## CoHfP (No. 187)
PBEsol+DMFT results
electronic specific-heat coefficient γ: 4.596 mJ/(mol K²)

## AlTiN2 (P4/mmm)
r2SCAN results
constant-volume heat capacity at 50 K: 2.4 J/(mol K)
constant-volume heat capacity at 100 K: 17.6 J/(mol K)
constant-volume heat capacity at 200 K: 50.4 J/(mol K)
constant-volume heat capacity at 298 K: 70.4 J/(mol K)
constant-volume heat capacity at 600 K: 90.8 J/(mol K)
constant-volume heat capacity at 1000 K: 96.4 J/(mol K)

## Ti2Co4GeAl (No. 123)
PBEsol+DMFT results
electronic specific-heat coefficient γ: 38.184 mJ/(mol K²)

## Sn2Rh4LaCa (No. 187)
r2SCAN results
energy above the hull (EAH): 71 meV atom⁻¹
cohesive energy of the solid: 4.93 eV atom⁻¹
N(EF): 0.57 per eV per atom
band-structure Sommerfeld coefficient γ_band: 10.80 mJ/(mol K²)
calculated density: 8.37 g/cm^3
formation energy with SOC: -0.643 eV atom⁻¹

## Nb6MgO16 (No. 1)
r²SCAN, harmonic results
r2SCAN first phonon gap ω_top/ω_bottom (no gap = 1): 1.05
zero-point energy (r2SCAN): 71.8 meV atom⁻¹
r2SCAN phonon entropy Sph(298 K): 409 J/(mol K)

## BiCdSb (No. 5)
r²SCAN+rVV10 results
energy above the hull (EAH): 103 meV atom⁻¹
cohesive energy of the solid: 2.18 eV atom⁻¹
N(EF): 0.10 per eV per atom
band-structure Sommerfeld coefficient γ_band: 0.72 mJ/(mol K²)
calculated density: 7.98 g/cm^3
formation energy with SOC: 0.057 eV atom⁻¹

## Al2Pd4MgLa (No. 166)
r2SCAN results
energy above the hull (EAH): 31 meV atom⁻¹
cohesive energy of the solid: 4.49 eV atom⁻¹
N(EF): 0.44 per eV per atom
band-structure Sommerfeld coefficient γ_band: 8.40 mJ/(mol K²)
calculated density: 7.45 g/cm^3

## marcasite-type NiSe2 (No. 58), (001) face, film 3.6 angstroms in thickness
PBEsol+DMFT results
electronic specific-heat coefficient γ: 2.610 mJ/(mol K²)

## Hf2Cr3Fe (C2/m)
r2SCAN results
energy above the hull (EAH): 105 meV atom⁻¹
cohesive energy of the solid: 4.60 eV atom⁻¹
N(EF): 0.57 per eV per atom
band-structure Sommerfeld coefficient γ_band: 8.10 mJ/(mol K²)
calculated density: 10.39 g/cm^3
formation energy with SOC: 0.037 eV atom⁻¹

## ZrU2Na2S6 (No. 12)
r2SCAN results
energy above the hull (EAH): 43 meV atom⁻¹
cohesive energy of the solid: 5.09 eV atom⁻¹
N(EF): 0.12 per eV per atom
band-structure Sommerfeld coefficient γ_band: 3.0 mJ/(mol K²)
calculated density: 4.94 g/cm^3
formation energy with SOC: -1.766 eV atom⁻¹

## VPrGe3 (No. 194)
r2SCAN results
energy above the hull (EAH): 0.0 meV atom⁻¹
N(EF): 0.14 per eV per atom
band-structure Sommerfeld coefficient γ_band: 1.65 mJ/(mol K²)
calculated density: 7.00 g/cm^3
non-4f contribution to the total magnetic moment: 0.00 μB per formula unit

## AlZrSc (No. 129)
r2SCAN results
energy above the hull (EAH): 82 meV atom⁻¹
cohesive energy of the solid: 4.75 eV atom⁻¹
N(EF): 0.64 per eV per atom
band-structure Sommerfeld coefficient γ_band: 4.53 mJ/(mol K²)
calculated density: 4.30 g/cm^3

## γ-WFe2O6
a learned potential, harmonic, on a structure that the potential relaxed and DFT didn't results
MLIP ratio of the top to the bottom of the first phonon gap (1 if gapless): 1.03
EZP (ML potential): 70.4 meV atom⁻¹
harmonic lattice entropy at 298 K from ML force field phonons: 159.3 J/(mol K)

## AlMo2V3 (No. 123)
r2SCAN results
energy above the hull (EAH): 43 meV atom⁻¹
cohesive energy of the solid: 5.00 eV atom⁻¹
N(EF): 0.65 per eV per atom
band-structure Sommerfeld coefficient γ_band: 9.24 mJ/(mol K²)
calculated density: 7.11 g/cm^3

## Sn3Au4Sr2Ge (No. 115)
r2SCAN results
energy above the hull (EAH): 19 meV atom⁻¹
cohesive energy of the solid: 3.65 eV atom⁻¹
N(EF): 0.36 per eV per atom
band-structure Sommerfeld coefficient γ_band: 8.6 mJ/(mol K²)
calculated density: 9.48 g/cm^3
formation energy with SOC: -0.562 eV atom⁻¹

## KSbO3-type Ru3Bi3O11
r2SCAN results
constant-volume heat capacity at 50 K: 66 J/(mol K)
constant-volume heat capacity at 100 K: 141 J/(mol K)
constant-volume heat capacity at 200 K: 265 J/(mol K)
constant-volume heat capacity at 298 K: 332 J/(mol K)
constant-volume heat capacity at 600 K: 396 J/(mol K)
constant-volume heat capacity at 1000 K: 413 J/(mol K)

## Mn4ZrYGe4 (No. 123)
r2SCAN results
energy above the hull (EAH): 58 meV atom⁻¹
cohesive energy of the solid: 4.31 eV atom⁻¹
N(EF): 0.49 per eV per atom
band-structure Sommerfeld coefficient γ_band: 11.5 mJ/(mol K²)
calculated density: 6.66 g/cm^3

## La2SbSe5 (Pbam)
r²SCAN+rVV10 results
energy above the hull (EAH): 8 meV atom⁻¹
cohesive energy of the solid: 4.68 eV atom⁻¹
N(EF): 0.27 per eV per atom
band-structure Sommerfeld coefficient γ_band: 5.20 mJ/(mol K²)
calculated density: 6.41 g/cm^3
formation energy with SOC: -1.585 eV atom⁻¹

## BaCa2Si2 (P21/m)
r2SCAN results
energy above the hull (EAH): 99 meV atom⁻¹
cohesive energy of the solid: 3.57 eV atom⁻¹
N(EF): 0.27 per eV per atom
band-structure Sommerfeld coefficient γ_band: 3.15 mJ/(mol K²)
calculated density: 3.01 g/cm^3

## AlInS3 (No. 36)
r²SCAN+rVV10 results
constant-volume heat capacity at 50 K: 25.5 J/(mol K)
constant-volume heat capacity at 100 K: 59.0 J/(mol K)
constant-volume heat capacity at 200 K: 97.0 J/(mol K)
constant-volume heat capacity at 298 K: 110.5 J/(mol K)
constant-volume heat capacity at 600 K: 121.0 J/(mol K)
constant-volume heat capacity at 1000 K: 123.5 J/(mol K)

## TaRu7 (P-6m2)
r2SCAN results
constant-volume heat capacity at 50 K: 40.8 J/(mol K)
constant-volume heat capacity at 100 K: 120.8 J/(mol K)
constant-volume heat capacity at 200 K: 173.6 J/(mol K)
constant-volume heat capacity at 298 K: 187.2 J/(mol K)
constant-volume heat capacity at 600 K: 196.8 J/(mol K)
constant-volume heat capacity at 1000 K: 198.4 J/(mol K)

## ordered WSe1.25S0.75 (No. 160)
r²SCAN+rVV10, harmonic, at constant volume results
r²SCAN-calculated harmonic lattice heat capacity Cv at 298 K: 66.9 J/(mol K)

## InTiGa2 (P4/mmm)
PBEsol+DMFT results
electronic specific-heat coefficient γ: 6.324 mJ/(mol K²)

## Pd3Hf2Ca (No. 123)
r2SCAN results
energy above the hull (EAH): 18 meV atom⁻¹
cohesive energy of the solid: 5.20 eV atom⁻¹
N(EF): 0.62 per eV per atom
band-structure Sommerfeld coefficient γ_band: 8.70 mJ/(mol K²)
calculated density: 10.05 g/cm^3
formation energy with SOC: -0.681 eV atom⁻¹

## Zn2MgS3 (No. 156)
PBEsol results
softest optical mode frequency at q = 0 (negative if unstable): 55.47 cm^-1
mean coefficient of linear thermal expansion at room temperature: 5.634 ×10⁻⁶ K⁻¹
Grüneisen γ(300 K): 0.654
CP(T = 300 K): 134.16 J/(mol K)
entropy at 298.15 K: 170.76 J/(mol K)

## ZnCo4Sc (No. 216), uniaxial ε_[111] = +4.5%, ε⊥ = 0
PBEsol+DMFT results
electronic specific-heat coefficient γ: 76.26 mJ/(mol K²)

## AgCuMg (No. 129)
r2SCAN results
energy above the hull (EAH): 66 meV atom⁻¹
cohesive energy of the solid: 2.90 eV atom⁻¹
N(EF): 0.29 per eV per atom
band-structure Sommerfeld coefficient γ_band: 2.04 mJ/(mol K²)
calculated density: 6.85 g/cm^3

## V3ZrS6 (No. 182)
r2SCAN results
energy above the hull (EAH): 166 meV atom⁻¹
cohesive energy of the solid: 5.03 eV atom⁻¹
N(EF): 0.39 per eV per atom
band-structure Sommerfeld coefficient γ_band: 9.2 mJ/(mol K²)
calculated density: 4.00 g/cm^3

## BiRhS (P213)
r2SCAN results
lattice vibrational entropy at 50 K: 9.0 J/(mol K)
lattice vibrational entropy at 100 K: 30.3 J/(mol K)
lattice vibrational entropy at 200 K: 67.8 J/(mol K)
lattice vibrational entropy at 298 K: 94.5 J/(mol K)
lattice vibrational entropy at 600 K: 144.6 J/(mol K)
lattice vibrational entropy at 1000 K: 182.4 J/(mol K)

## MnB2O4 (No. 15)
r²SCAN+U results
lattice vibrational entropy at 50 K: 3.5 J/(mol K)
lattice vibrational entropy at 100 K: 15.4 J/(mol K)
lattice vibrational entropy at 200 K: 47.6 J/(mol K)
lattice vibrational entropy at 298 K: 80.5 J/(mol K)
lattice vibrational entropy at 600 K: 165.2 J/(mol K)
lattice vibrational entropy at 1000 K: 244.3 J/(mol K)

## AuTbGe (No. 186)
r2SCAN results
remark: 4f levels left out
energy above the hull (EAH): 0.0 meV atom⁻¹
N(EF): 0.13 per eV per atom
band-structure Sommerfeld coefficient γ_band: 0.90 mJ/(mol K²)
calculated density: 11.32 g/cm^3
formation energy with SOC: -0.936 eV atom⁻¹

## ZrCu8In3 (P3m1)
r2SCAN results
energy above the hull (EAH): 21 meV atom⁻¹
cohesive energy of the solid: 3.77 eV atom⁻¹
N(EF): 0.32 per eV per atom
band-structure Sommerfeld coefficient γ_band: 9.1 mJ/(mol K²)
calculated density: 8.92 g/cm^3